Computed values

formula, functional, result
2D heterostructure LaOI/ZrSeS, r²SCAN+rVV10 with HSE06 band edges, Ec(LaOI) - Ec(ZrSeS) 2.39 eV
MoSe2 on WTeSe, r²SCAN+rVV10 with HSE06 band edges, Ec(MoSe2) - Ec(WTeSe) 0.0892 eV